DFT results

Compound & Symmetry & Functional & Electron complexity factor (HSE06) & Minimum eigenvalue of the electron effective mass tensor at the HSE06 level [m_e] & m_e* (HSE06, heaviest direction) [m_e] & Minimum same-k energy spacing from the lowest conduction band to the next near the conduction band minimum in HSE06 [eV] & Assured HSE06 conduction-band complexity factor & Assured conduction-band density of states effective mass at the HSE06 level [m_e] \\
\hline
TeO₃ & P3̄1c, No. 163 & HSE06 & 1 & 0.30 & 0.35 & 2.63 & 1 & 0.33 \\
In₄HgAs₄Se & R3m, No. 160 & HSE06 & 0.8 & 0.03 & 0.03 & 1.15 & 0.8 & 0.03 \\